Simulation summary

At the DFT-HSE06 level, cubic PtV3N (Pm-3m, #221) shows a volume of the unit cell (Z = 1) of 58.55 Å³ and a volume per atom of 11.71 Å³.
At the SevenNet-0+D3(BJ) (machine-learned potential) level, monoclinic SrBa3N2FBr (Pm, #6) shows a volume of the unit cell (Z = 2) of 398.7 Å³ and a volume per atom of 24.92 Å³.
At the HSE12s level, tetragonal GaMnSi (I4/mmm, #139) shows a volume of the unit cell of 156.5 Å³ and a number of formula units Z of 4.
According to DFT-PBEsol, orthorhombic PdCs2Se2 (Immm, #71) has a volume of the unit cell (10 atoms) of 311.3 Å³ and a volume per atom of 31.13 Å³.
At the PET-OMat-S (machine-learned potential) level, rhombohedral GaInSbAs (R3m, #160) shows a volume of the unit cell (hexagonal axes) of 362.2 Å³, a number of atoms in the cell of 12 and a volume per atom of 30.19 Å³.
At the DFT-r2SCAN level, trigonal Pt2Ir (P-3m1, #164) shows a volume of the unit cell (Z = 1) of 44.76 Å³.
According to SevenNet-l3i5 (machine-learned potential), rhombohedral BiMn2S (R-3m, #166) has a volume of the unit cell (hexagonal axes) of 214.2 Å³, a number of formula units Z of 3 and a volume per atom of 17.85 Å³.
At the DFT-r2SCAN level, BeCd4S5 (I-4) shows a volume of the unit cell (20 atoms) of 454.2 Å³.
According to MACE-MPA-0 (machine-learned potential), BaSr2Ti3O9 (P-3m1) has a volume of the unit cell of 188.3 Å³ and a number of formula units Z of 1.
At the PET-MAD-S 1.6 (machine-learned potential) level, cubic Pd7Ir (Fm-3m, #225) shows a volume of the unit cell of 470.8 Å³, a number of atoms in the cell of 32 and a volume per atom of 14.71 Å³.
At the DFT-r2SCAN level, cubic InRhEr4 (F-43m, #216) shows a volume of the unit cell (96 atoms) of 2433 Å³.
According to DFT-PBEsol, orthorhombic Ir2MoTi3 (Cmmm, #65) has a volume of the unit cell of 175.8 Å³ and a number of formula units Z of 2.